Calculated properties

Si$_{4}$C$_{3}$Ge (#215), -0.5% biaxial strain in the (001) plane / TPSS / average DOS within approximately ±0.2 eV of the Fermi level: 0.139 states/eV per atom
Cr$_{2}$TaMoC$_{4}$ (#25) / r²SCAN / average DOS within approximately ±0.2 eV of the Fermi level: 0.478 states/eV per atom
CoInSi (#11), +3% biaxial strain in the (010) plane / HSE / average DOS within approximately ±0.2 eV of the Fermi level: 0.417 states/eV per atom / energy difference ΔE with respect to the unstrained lattice: 16.18 meV atom⁻¹ / average in-plane stress (σ$_{xx}$ + σ$_{yy}$)/2 (tensile > 0): 5.436 GPa
CaAuAs (#189) / GGA-PBEsol (remark: doubtful) / average DOS within approximately ±0.2 eV of the Fermi level: 0.093 states/eV per atom
Zr$_{2}$WSi$_{2}$ (#127) / LDA+SOC / average DOS within approximately ±0.2 eV of the Fermi level: 0.291 states/eV per atom
Ta$_{2}$W$_{3}$Mn (#166), on the lattice of Ta2V3Mn / r2SCAN+rVV10 / average DOS within approximately ±0.2 eV of the Fermi level: 1.102 states/eV per atom
WSnS$_{2}$Te$_{2}$ (#8), 2D form, 2 layers / HSE12s / average DOS within approximately ±0.2 eV of the Fermi level: 0.301 states/eV per atom
YPd2In (Fm-3m) / GGA-PBEsol / average DOS within approximately ±0.2 eV of the Fermi level: 0.499 states/eV per atom / average Fermi velocity: 6.860 10⁵ m/s / intraband plasma frequency ω$_{p}$ (isotropic average): 5.754 eV / directionally averaged resistivity–mean free path product: 10.49 10⁻¹⁶ Ω m²
RuBiAs (#14), (010)-oriented surface, 12.9 Å film / r²SCAN / average DOS within approximately ±0.2 eV of the Fermi level: 0.499 states/eV per atom
WFe$_{3}$Si$_{2}$ (#123), -0.75% uniaxial strain along [100] / HSE12 / average DOS within approximately ±0.2 eV of the Fermi level: 0.235 states/eV per atom / energy difference ΔE with respect to the unstrained lattice: 0.815 meV atom⁻¹ / σ (uniaxial, tension positive): -3.602 GPa
PdAuPtSn$_{2}$ (#156) / GGA-PBEsol / average DOS within approximately ±0.2 eV of the Fermi level: 0.338 states/eV per atom
Pt$_{7}$Ni$_{2}$ (#162), +1.6% biaxial strain in the (11-20) plane / EV93 / average DOS within approximately ±0.2 eV of the Fermi level: 1.428 states/eV per atom / spin polarisation near the Fermi level: -47.73 % / largest on-site spin moment: 1.009 μ_B
Al$_{2}$RuGa$_{3}$ (#166), on the lattice of Mg2RuGa3 / LDA / average DOS within approximately ±0.2 eV of the Fermi level: 0.533 states/eV per atom
tungsten hemiboride (W$_{2}$B) (#140), at 3 GPa / r2SCAN-L / average DOS within approximately ±0.2 eV of the Fermi level: 0.560 states/eV per atom
Ba$_{2}$MgIn$_{3}$ (#8), +1.5% biaxial strain in the (001) plane, other dimensions held / HSE / average DOS within approximately ±0.2 eV of the Fermi level: 0.426 states/eV per atom / energy difference ΔE with respect to the unstrained lattice: 3.633 meV atom⁻¹ / average in-plane stress (σ$_{xx}$ + σ$_{yy}$)/2 (tensile > 0): 1.105 GPa
Ca6InGaO2 (Fm-3m), at 1 GPa / GGA-PBEsol / average DOS within approximately ±0.2 eV of the Fermi level: 0.740 states/eV per atom